crystal & symmetry & theory & cell volume per atom [Å3/atom] \\
\hline
calcium selenate (CaSeO₄) & I4₁/a, no. 88 & DFT-r2SCAN & 12.4 \\